DFT results

| Compound | Space group | Theory | CIELAB lightness L* | Color coordinate a* | CIELAB yellow-blue coordinate b* | Colour coordinate C* (CIELAB) |
|---|---|---|---|---|---|---|
| Co3Ni | Cmmm, no. 65 | r2SCAN meta-GGA | 82 | 4 | 1 | 4 |
| MnPtSi | P-6m2, no. 187 | r2SCAN meta-GGA | 75 | 0.00 | 1 | 1 |